We ran r2SCAN with HSE06 band edges on Mg3Ti on amorphous HfO2 (remark: a learned potential made the glass; doubtful) and found that its p-type SBH is 4.489 eV.

When Tl$_{3}$Ni on HfO$_{2}$ is calculated with r2SCAN with HSE06 band edges (remark: a learned potential made the glass; doubtful), the p-type SBH is 3.99 eV.

We ran r2SCAN with HSE06 band edges on largely disordered CuNb on HfSiO$_{4}$, with 7 O/nm² at the interface (remark: a learned potential made the glass; doubtful) and found that its p-type SBH is 3.926 eV.

We ran r2SCAN with HSE06 band edges on AuPt on SiO$_{2}$ (remark: a learned potential made the glass; doubtful) and found that its p-type SBH is 4.20 eV.

We ran r2SCAN with hybrid band edges on Sc$_{0.7}$Be$_{0.3}$O$_{0.82}$N$_{0.35}$ in contact with GaN (remark: a learned potential made the glass) and found that its hole barrier height is -0.032 eV.

When NiRh on amorphous HfO2 is calculated with r2SCAN with HSE06 band edges (remark: a learned potential made the glass; doubtful), the p-type SBH is 3.30 eV.